DFT results

Cs₂Ti₅O₁₁ (C2/m), gap: own, wavelength: 589, thickness: 500 / r2SCAN with independent particles and r2SCANh's gap, at 589 nm / refractive index at 589 nm, if that lies below the direct gap: 2.08 / birefringence at 589 nm, if that lies below the direct gap: 0.112